First-principles data

Crystal  Symmetry  Method  Result
orthorhombic tricopper germanide  -  r²SCAN  one-dimensional r.m.s. amplitude of vibration of copper atoms at 0 K 0.046 Å; one-dimensional r.m.s. amplitude of vibration of germanium atoms at 0 K 0.041 Å
K2Te  Fm-3m  r2SCAN+rVV10  one-dimensional r.m.s. amplitude of vibration of potassium atoms at 0 K 0.069 Å; one-dimensional r.m.s. amplitude of vibration of tellurium atoms at 0 K 0.048 Å